1. tetragonal Cu2Ag7 intermetallic (I4/mmm): r2SCAN E_above_hull 35 meV/atom, cohesion energy 3.06 eV/atom, density of states at the Fermi level 0.27 per eV per atom, unrenormalized Sommerfeld coefficient γ0 5.67 mJ/(mol K²), ρ 10.18 g/cm^3
2. hexagonal Ca2Mg3Ir intermetallic (P6_3/mmc): r2SCAN E_above_hull 70 meV/atom, cohesion energy 2.97 eV/atom, density of states at the Fermi level 0.72 per eV per atom, unrenormalized Sommerfeld coefficient γ0 10.20 mJ/(mol K²), ρ 4.11 g/cm^3, DFT+SOC formation energy -0.219 eV/atom
3. tetragonal RhCePO (P4/nmm): r2SCAN E_above_hull 0.0 meV/atom, cohesion energy 6.15 eV/atom, density of states at the Fermi level 0.82 per eV per atom, unrenormalized Sommerfeld coefficient γ0 7.76 mJ/(mol K²), ρ 7.49 g/cm^3
4. cubic Y3Ni6Al2 intermetallic (Im-3m): r2SCAN E_above_hull 0.0 meV/atom, cohesion energy 4.84 eV/atom, density of states at the Fermi level 0.55 per eV per atom, unrenormalized Sommerfeld coefficient γ0 14.2 mJ/(mol K²), ρ 6.38 g/cm^3
5. tetragonal ScMnCu4Ga2 intermetallic (P4/mmm): r2SCAN E_above_hull 58 meV/atom, cohesion energy 3.81 eV/atom, density of states at the Fermi level 0.29 per eV per atom, unrenormalized Sommerfeld coefficient γ0 5.36 mJ/(mol K²), ρ 7.45 g/cm^3
6. hexagonal Ce7Pt3 intermetallic (P6_3mc): r2SCAN E_above_hull 0.0 meV/atom, cohesion energy 5.23 eV/atom, density of states at the Fermi level 1.58 per eV per atom, unrenormalized Sommerfeld coefficient γ0 37.3 mJ/(mol K²), ρ 9.13 g/cm^3, DFT+SOC formation energy -0.727 eV/atom
7. orthorhombic RbMnUTe5 (rubidium manganese uranium telluride) (Pmma): r²SCAN+rVV10 E_above_hull 46 meV/atom, cohesion energy 3.65 eV/atom, density of states at the Fermi level 0.39 per eV per atom, unrenormalized Sommerfeld coefficient γ0 7.28 mJ/(mol K²), ρ 6.51 g/cm^3, DFT+SOC formation energy -0.801 eV/atom
8. monoclinic BaCuSnAs2 (barium copper tin arsenide) (C2/m): r²SCAN+rVV10 E_above_hull 75 meV/atom, cohesion energy 3.76 eV/atom, density of states at the Fermi level 0.43 per eV per atom, unrenormalized Sommerfeld coefficient γ0 5.10 mJ/(mol K²), ρ 6.24 g/cm^3, DFT+SOC formation energy -0.572 eV/atom
9. tetragonal Y2FePt3Ge4 (yttrium iron platinum germanide) (P-4m2): r2SCAN E_above_hull 37 meV/atom, cohesion energy 5.37 eV/atom, density of states at the Fermi level 0.44 per eV per atom, unrenormalized Sommerfeld coefficient γ0 10.4 mJ/(mol K²), ρ 10.17 g/cm^3, DFT+SOC formation energy -0.812 eV/atom
10. monoclinic Ba3SiF (C2/m): r²SCAN+rVV10 E_above_hull 96 meV/atom, cohesion energy 3.93 eV/atom, density of states at the Fermi level 0.32 per eV per atom, unrenormalized Sommerfeld coefficient γ0 3.75 mJ/(mol K²), ρ 4.18 g/cm^3
11. rhombohedral Sc3Ni8Au intermetallic (R3m): r2SCAN E_above_hull 0.0 meV/atom, cohesion energy 4.85 eV/atom, density of states at the Fermi level 0.67 per eV per atom, unrenormalized Sommerfeld coefficient γ0 19.0 mJ/(mol K²), ρ 8.43 g/cm^3, DFT+SOC formation energy -0.462 eV/atom
12. YbMn4Cm3O12 (Pm): r²SCAN+U E_above_hull 11 meV/atom, density of states at the Fermi level 0.22 per eV per atom, unrenormalized Sommerfeld coefficient γ0 0.63 ×10⁻⁴ k_B/K per atom, ρ 9.41 g/cm^3, total magnetic moment 6 μB per formula unit
13. orthorhombic HfTaCo2 intermetallic (Cmcm): r2SCAN E_above_hull 30 meV/atom, cohesion energy 6.22 eV/atom, density of states at the Fermi level 0.56 per eV per atom, unrenormalized Sommerfeld coefficient γ0 5.28 mJ/(mol K²), ρ 13.09 g/cm^3, DFT+SOC formation energy -0.288 eV/atom
14. orthorhombic La4Rh3Zn intermetallic (Pmm2): r2SCAN E_above_hull 37 meV/atom, cohesion energy 4.86 eV/atom, density of states at the Fermi level 0.68 per eV per atom, unrenormalized Sommerfeld coefficient γ0 12.80 mJ/(mol K²), ρ 7.86 g/cm^3
15. hexagonal SrMgAl4 intermetallic (P6/mmm): r2SCAN E_above_hull 60 meV/atom, cohesion energy 3.14 eV/atom, density of states at the Fermi level 0.48 per eV per atom, unrenormalized Sommerfeld coefficient γ0 6.84 mJ/(mol K²), ρ 2.71 g/cm^3
16. hexagonal GaTi4N3 (gallium titanium nitride) (P6_3/mmc): r2SCAN E_above_hull 0.0 meV/atom, cohesion energy 6.15 eV/atom, density of states at the Fermi level 0.17 per eV per atom, unrenormalized Sommerfeld coefficient γ0 3.28 mJ/(mol K²), ρ 5.64 g/cm^3